First-principles data

Nb4CSb2P (space group P-3m1) / LAK / unit-cell volume (Z = 1) 145.3 Å³
Mg$_{4}$ZrAg (space group P4/mmm, #123) / SCAN+rVV10 / unit cell volume (6 atoms) 122.4 Å³
Bi2Sb3P3 (space group P-1) / r2SCAN+rVV10 / unit cell volume 1832 Å³ / number of formula units Z 8 / volume per atom 28.62 Å³
CrCo$_{3}$ (space group Pm$\bar{3}$m, #221) / BEEF-vdW / unit cell volume (Z = 1) 42.41 Å³ / volume per atom 10.60 Å³
Li2CoO3 (space group C2/m) / r2SCANh / cell volume V 188.2 Å³ / number of formula units Z 4
Au$_{6}$ZnGa (space group P$\bar{1}$, #2) / r²SCAN / cell volume V (8 atoms) 142.7 Å³ / volume per atom 17.84 Å³
Ca$_{2}$HfPbO$_{6}$ (space group P2$_{1}$/c, #14) / PBEsol / volume of the unit cell 260.9 Å³ / number of atoms in the cell 20
defect chalcopyrite ZnGa$_{2}$S$_{4}$ / r2SCAN+D3(BJ) / conventional cell volume 286.8 Å³ / number of formula units Z 2 / volume per atom 20.48 Å³
In$_{3}$B$_{3}$P$_{5}$As (space group P3m1, #156) / MACE-MPA-0 (machine-learned potential) / unit cell volume (Z = 1) 227.0 Å³
Sc$_{3}$Hf$_{2}$NbIr$_{6}$ (space group Cmmm, #65) / r2SCAN+SOC / cell volume (Z = 2) 403.1 Å³
SrCa3Zn (space group Cm) / MACE-MPA-0 (machine-learned potential) / volume of the conventional unit cell (20 atoms) 753.4 Å³
CrRuGa (space group P3m1) / MACE-MPA-0 (machine-learned potential) / conventional cell volume 81.59 Å³ / number of atoms in the cell 6
Ti$_{2}$FeCu$_{9}$ (space group P4/mmm, #123) / PBEsol / unit cell volume (12 atoms) 148.2 Å³
Sr2Ag (space group Pnnm) / r2SCAN+SOC / unit cell volume 261.6 Å³ / number of atoms in the cell 6
Ta$_{2}$TiSi$_{2}$C$_{5}$ (space group P3m1, #156) / SevenNet-0 (machine-learned potential) / cell volume V 123.5 Å³ / number of formula units Z 1
Mg3S2Te (space group P-3m1) / CHGNet 0.3.0 (machine-learned potential) / unit cell volume 248.2 Å³ / number of atoms in the cell 12
SrSnZnSb$_{2}$ (space group Cmc2$_{1}$, #36) / PET-MAD-S 1.6 (machine-learned potential) / unit cell volume (20 atoms) 585.3 Å³
ordered Ba$_{0.5}$Ca$_{0.5}$Cu$_{4}$P$_{2}$ (space group C2/m, #12) / PET-OMat-S (machine-learned potential) / volume of the conventional unit cell (28 atoms) 463.6 Å³
CuSe$_{3}$ (space group P4/mmm, #123) / PBEsol / unit cell volume 83.53 Å³ / number of formula units Z 1
CrPd$_{5}$P (space group P4/mmm, #123) / PBEsol / volume of the conventional unit cell (Z = 1) 101.2 Å³
Cs3KAu4 (space group Pm-3m) / r2SCAN-L / cell volume V 372.5 Å³ / number of formula units Z 1
La$_{2}$RhCuGe$_{4}$ (space group Amm2, #38) / SevenNet-0 (machine-learned potential) / volume of the unit cell (Z = 2) 330.5 Å³
SrNbNO$_{2}$ (space group I4cm, #108) / r²SCAN / volume of the conventional unit cell (Z = 4) 268.8 Å³
ZrVGa (space group P4/nmm) / PET-OMAD-S (machine-learned potential) / unit cell volume (Z = 2) 100.6 Å³